Calculated properties

Formula & Symmetry & Theory & Remark & Total spin moment [μB per formula unit] \\
\hline
lithium iron fluoride (LiFeF$_3$) & Fddd & r2SCAN+U & - & 0.00 \\
molybdenum zinc nitride (Mo$_2$ZnN) & P6$_3$/mmc & DFT (r2SCAN) & - & 0.00 \\
lithium zinc gallium arsenide (LiZnGa$_3$As$_4$) & P$\bar{4}$2m & HSEsol & - & 0.00 \\
C28H34CoN4O12 & P-1 & r2SCAN+rVV10 & - & 3.00 \\
anatase titania & I4$_1$/amd & r2SCAN+U & - & 0.00 \\
HfV2Co & R3m & DFT (r2SCAN) & - & 0.99 \\
Co8SiN & P-42m & DFT (PBEsol) & doubtful; another spin order may be lower & 7.64 \\
MoGeO$_4$ & P$\bar{4}$2$_1$m & vdW-DF-cx & other calculations of this phase find no net moment & 1.49 \\
W3O8(SO4) & P21 & HSE06+D3 & - & 0.00 \\
Pd4BH2 & Cmmm & DFT (r2SCAN) & - & 0.00 \\
γ-uranyl oxide & I4$_1$/amd & DFT (r2SCAN) & - & 0.00 \\
Cs$_2$Rb$_2$(BF$_4$)$_2$Te & R$\bar{3}$m & DFT (r2SCAN) & - & 0.00 \\
SrRu3O12 & R3c & DFT (r2SCAN) & - & 2.00 \\
cesium lithium plutonium oxide (Cs$_4$LiPu$_3$O$_{12}$) & Fmm2 & DFT (r2SCAN) & - & 0.00 \\
D88 pentatitanium trisilicide & - & DFT (r2SCAN) & - & 0.00 \\
MgIn2Ga & Cmc21 & DFT (r2SCAN) & - & 0.00 \\
yttrium tin chloride (Y$_2$SnCl$_2$) & P$\bar{3}$m1 & r2SCAN+rVV10 & - & 0.00 \\
Cs-Na-Sn compound Cs$_3$NaSn$_4$ & C2/c & DFT (PBE) & - & 0.00 \\
Fe-Pb compound Fe$_5$Pb & P$\bar{3}$m1 & AM05 & another spin order may be lower & 12.13 \\
barium manganese gallium oxide (Ba$_2$MnGa$_2$O$_6$) & R$\bar{3}$m & OFR2 & another spin order may be lower & 3.00 \\
Sc-Mg-In compound Sc$_3$Mg$_3$In$_2$ & Pm & DFT (r2SCAN) & - & 0.00 \\
TlMnZrS3 & Cmcm & DFT (r2SCAN) & - & 0.00 \\
CsRbSiTe3 & P-1 & DFT (PBEsol) & - & 0.00 \\
ThCr2Si2-type SrCo$_2$P$_2$ & - & DFT (LDA) & - & 0.00 \\
pyrite-type rhodium diselenide & - & r2SCAN+rVV10 & - & 0.00 \\
cesium copper niobium telluride (Cs$_2$CuNbTe$_4$) & C2 & DFT (r2SCAN) & - & 0.00 \\
cesium mercury scandium selenide (CsHgScSe$_3$) & P2$_1$/m & r2SCAN+rVV10 & - & 0.00 \\
GdFe$_2$BC & Cmcm & PBE+U & another spin order may be lower & 5.26 \\
gadolinium ruthenium germanide (Gd$_2$RuGe$_2$) & C2/m & DFT (r2SCAN) & - & 14.88 \\
Mn-Co-Ni-Al compound MnCoNi$_2$Al$_2$ & P4/mmm & DFT (r2SCAN) & - & 5.63 \\
C$_8$H$_{24}$N$_6$NiO$_4$ & P$\bar{1}$ & hybrid DFT (HSE06) & - & 2.00 \\
lithium yttrium osmium oxide (LiY$_2$OsO$_6$) & P2$_1$/c & DFT (PBEsol) & other calculations of this phase find no net moment & 3.0 \\